Simulation summary

Q: What does vdW-DF2 give for cubic SrVO3 in Pm-3m (+2.25% shear strain between [110] and [001])?
A: The total magnetic moment per atom is 0.16 μB/atom.

Q: What does DFT (r2SCAN) give for tetragonal Gd2Cu2Sn in P4/mbm?
A: The total magnetic moment per atom is 3.11 μB/atom.